Task: estimate the HSE06 result for CoCu5 [Cmmm].
Answer: unit cell volume 145.4 Å³, number of atoms in the cell 12 and volume per atom 12.11 Å³

Q: What does HSE06 give for AlAs4In4Sb [R3m]?
A: The conventional cell volume (hexagonal axes, 30 atoms) is 858.7 Å³.

Task: estimate the HSE06 result for GePtRu3Si2Zr2 [Amm2].
Answer: unit cell volume (Z = 2) 274.1 Å³ and volume per atom 15.23 Å³

Q: What does PBE+D3(BJ) give for Al4SSeTe2 [P3m1]?
A: The volume of the conventional unit cell is 211.9 Å³, the number of formula units Z is 1 and the volume per atom is 26.49 Å³.

Q: What does SevenNet-l3i5 (machine-learned potential) give for Al3F12Y [Im-3m]?
A: The volume of the conventional unit cell (Z = 2) is 456.5 Å³ and the volume per atom is 14.27 Å³.

Task: estimate the PET-OMAD-S (machine-learned potential) result for BaSrTi2O6 [P4/mmm].
Answer: unit cell volume 121.7 Å³, number of atoms in the cell 10 and volume per atom 12.17 Å³

Task: estimate the GGA-PBE result for Hf(CN2)2 [Pn-3m].
Answer: unit cell volume (Z = 2) 417.9 Å³

Task: estimate the GGA-PBEsol result for AgAuCuS4Sb [P222].
Answer: unit-cell volume (8 atoms) 212.5 Å³

Q: What does GGA-PBE give for SeTeZn2 [P3m1]?
A: The volume of the conventional unit cell is 106.2 Å³ and the number of formula units Z is 1.

Q: What does r²SCAN give for SnSi5 [P-3m1]?
A: The unit cell volume is 268.2 Å³, the number of atoms in the cell is 12 and the volume per atom is 22.35 Å³.

Q: What does r2SCAN+rVV10 give for Br6I2PdTl [P1]?
A: The conventional cell volume is 358.7 Å³, the number of formula units Z is 1 and the volume per atom is 35.87 Å³.

Q: What does r²SCAN give for MnRu6Ta5 [Immm]?
A: The conventional cell volume (24 atoms) is 370.8 Å³ and the volume per atom is 15.45 Å³.

Q: What does SevenNet-l3i5 (machine-learned potential) give for CrFe2RuTa2 [C2/m]?
A: The volume of the conventional unit cell is 165.7 Å³ and the number of formula units Z is 2.

Q: What does optB88-vdW give for TaNbN2 [P-3m1]?
A: The volume of the conventional unit cell is 43.92 Å³ and the number of atoms in the cell is 4.

Q: What does MACE-MPA-0 (machine-learned potential) give for AgAuTeY2 [Amm2]?
A: The unit cell volume (Z = 2) is 269.5 Å³ and the volume per atom is 26.95 Å³.

Task: estimate the optB86b-vdW result for Ba4Cu [C2/m].
Answer: unit cell volume (Z = 4) 943.0 Å³